crystal	space group	theory	remark	result
trigonal La3Pt2CuIn3	P31m	r2SCAN	-	mean density of states in a window of roughly ±0.4 eV centred on EF 0.522 states/eV per atom
tetragonal La2Pt4In3Ge	P-4m2	r2SCAN	-	per-atom electron population of the occupied Ge(4p) states 2.8; barycentre of the filled part of the Ge 4p band referenced to the Fermi energy -3.25 eV
Ga4Te3	Pnnm	r2SCAN+rVV10	-	B0 35 GPa
junction between CdS0.0625Se0.625Te0.3125 and In0.125Ga0.875As0.125Sb0.875, strained to GaSb (110)	-	HSE06 with spin–orbit coupling	this method failed a lab check: barrier for electrons	CBO (In0.125Ga0.875As0.125Sb0.875 − CdS0.0625Se0.625Te0.3125) 0.270 eV